At the r²SCAN+rVV10 level, trigonal Sr2NHF2 (space group P3m1) shows a mass density of 4.27 g cm⁻³, an energy relative to the most stable decomposition products of 39 meV atom⁻¹ and an atomisation energy per atom of 4.67 eV atom⁻¹.

At the r²SCAN level, monoclinic LiSrScF6 (space group P21/c) shows a mass density of 3.46 g cm⁻³, an energy relative to the most stable decomposition products of 24 meV atom⁻¹ and an atomisation energy per atom of 5.41 eV atom⁻¹.

At the PET-OMAD-S (machine-learned potential) level, tetragonal SrAg2Ge2 (space group I4/mmm) shows an elastic constant C44 of 40.69 GPa, a ν_VRH of 0.289, a longitudinal sound velocity v_l (polycrystalline) of 3.948 km/s, a transverse acoustic velocity v_T in polycrystalline form of 2.149 km/s and a Debye temperature (elastic) of 259.4 K.

At the r²SCAN+rVV10 level, tetragonal AgLuF4 (space group I41/amd) shows a calculated electronic band gap of 2.82 eV.

At the r²SCAN+U level, orthorhombic Mn2FeF6 (space group Pnnm) shows a maximum on-site magnetic moment of 4.24 μ_B, a saturation magnetic polarisation J_s of 0.00 T and a min(E_non-FM) − E_FM of -20.4 meV per magnetic atom.

At the PET-OMAD level, half-Heusler TaFeSb shows a (∂P/∂T)_V at room temperature (MLIP) of 3.37 MPa/K.

At the r²SCAN level, orthorhombic Li4GeSi (space group Amm2) shows a heat of formation of -0.26 eV atom⁻¹.

According to PBEsol+U+V (U and V by linear response), rhombohedral La4Cu3MoO12 (space group R3m) (element: Cu) has a largest atomic magnetic moment from PBEsol+U+V of 0.65 μ_B.